Computed values

According to hybrid DFT (HSE06), Hg3Se2S [Cc] has a net magnetisation of 0.00 μB per formula unit.

According to DFT (r2SCAN), Mg2MnGa3 [R-3m] has a total spin moment of 0.00 μB/formula unit.

According to DFT (r2SCAN), WNb2O8 [Pmn21] has a net magnetic moment of 0.00 μB/formula unit.

According to DFT (r2SCAN), HfMgSr3O6 [R-3c] has a net moment of 0.00 μB/formula unit.

At the DFT (r2SCAN) level, ditungsten boride [I4/mcm] shows a total magnetization per formula unit of 0.00 Bohr magnetons.

According to BEEF-vdW, Sn4Ni5Co3 [P3m1] (remark: doubtful; another spin order may be lower) has a net magnetisation of 3.13 μB per formula unit.

At the DFT (r2SCAN) level, W3PuK2O12 [R-3m] shows a magnetic moment of 0.00 μB/formula unit.

According to DFT (r2SCAN), NbBO4 [I-4] has a total magnetic moment per formula unit of 0.00 μB.